First-principles data

LiTl3Ga3Bi (space group P4mm, #99) by SevenNet-0 (machine-learned potential) => unit cell volume (Z = 1) 201.7 Å³
Ba2Ga3Al4Ge (space group P-4m2, #115) by MACE-MPA-0 (machine-learned potential) => unit cell volume 232.4 Å³, number of formula units Z 1
BaAuSbTe3 (space group P21/m) by r²SCAN => unit cell volume 405.8 Å³, number of formula units Z 2, volume per atom 33.81 Å³
TiSiO4 (space group P2, #3) by rigid-ion Morse (force field) => unit cell volume 279.8 Å³, number of atoms in the cell 18, volume per atom 15.54 Å³
Y2Ni12P7 (space group P-6, #174) by r²SCAN => unit cell volume (Z = 1) 256.2 Å³
HfTiVN3 (space group I4mm, #107) by GGA-PBEsol => unit cell volume (Z = 2) 118.8 Å³, volume per atom 9.897 Å³
AlB2P2As (space group I-4m2) by GGA-PBEsol => unit cell volume 179.8 Å³, number of formula units Z 2
Pb2SnSe3 (space group P-3m1, #164) by r²SCAN => unit cell volume 172.6 Å³, number of atoms in the cell 6, volume per atom 28.76 Å³
HfMoAl6 (space group P4/mmm, #123) by r²SCAN => unit cell volume 126.6 Å³, number of atoms in the cell 8
Rb4IBr3 (space group Im-3m, #229) by rev-vdW-DF2 => unit cell volume 582.2 Å³, number of formula units Z 2, volume per atom 36.39 Å³
Sc2NiPdSb2 (space group Pm, #6) by r²SCAN => unit cell volume (Z = 4) 480.2 Å³
GaAl3As3Sb (space group Cm, #8) by HSE => unit cell volume 390.2 Å³, number of formula units Z 2
EuGaAl2As (space group P3m1, #156) by GGA-PBEsol => unit cell volume 107.9 Å³, number of atoms in the cell 5, volume per atom 21.58 Å³
Hf2ZnAl (space group Pmmm) by DFT-LDA => unit cell volume (4 atoms) 69.09 Å³
MgNiCr3O8 (space group P21, #4) by PBE+U => unit cell volume 278.5 Å³, number of atoms in the cell 26
BaAgBi (space group P63/mmc, #194) by r²SCAN => unit cell volume 201.1 Å³, number of atoms in the cell 6
Zr5VAu2 (space group P-4m2) by r²SCAN (remark: not the ground state) => unit cell volume (Z = 1) 160.5 Å³
VCoCu (space group Imm2, #44) by GGA-PBEsol => unit cell volume 67.45 Å³, number of atoms in the cell 6
Ca4ZnSn2 (space group R-3m, #166) by r²SCAN => unit cell volume (hexagonal axes) 644.7 Å³, number of formula units Z 3
TiZn6Rh (space group Fm-3m, #225) by r²SCAN => unit cell volume 449.7 Å³, number of atoms in the cell 32
HfCoCuSi2 (space group I-4m2, #119) by AM05 => unit cell volume (Z = 2) 133.4 Å³
β-PtO2 (space group Pnnm) by r²SCAN => unit cell volume 64.32 Å³, number of atoms in the cell 6
Sn4CdSeTe4 (space group R3m) by HSE => unit cell volume (hexagonal axes) 924.7 Å³, number of formula units Z 3, volume per atom 30.82 Å³
wurtzite ZnTe (space group P63mc) by Stillinger-Weber (force field) => unit cell volume 113.5 Å³, number of atoms in the cell 4
CuAu-ordered GaAlAs2 (space group P-4m2) by GFN1-xTB (tight binding) => unit cell volume 91.21 Å³, number of formula units Z 1, volume per atom 22.80 Å³
SrLaZr2O6 (space group I-42m, #121) by r2SCAN-L => unit cell volume (Z = 2) 279.9 Å³
1T-TiS2 (space group P-3m1, #164) by HSE06+D3(BJ) => unit cell volume (3 atoms) 53.00 Å³
WTaTe4 (space group R3m, #160) by rVV10 => unit cell volume (hexagonal axes) 492.9 Å³, number of formula units Z 3, volume per atom 27.38 Å³
ZrTa2C3 (space group P-3m1, #164) by PET-OMat-S (machine-learned potential) => unit cell volume (6 atoms) 70.55 Å³
V4AlSnC2 (space group P-6m2, #187) by r2SCAN+SOC => unit cell volume 100.6 Å³, number of formula units Z 1
β-HgS by HSE => unit cell volume (Z = 4) 207.8 Å³
PtSO4 (space group C2/c) by r²SCAN => unit cell volume 342.2 Å³, number of atoms in the cell 24